Al$_{2}$MgO$_{6}$Ti (space group R3), Ti-on-Al antisite defect, position 3a, x/a = 0, y/b = 0, z/c = 0.21 by r2SCAN with HSE06 band edges → number of unpaired spins in charge state +1 0.00, number of unpaired spins in charge state 0 1, number of unpaired spins in charge state -1 2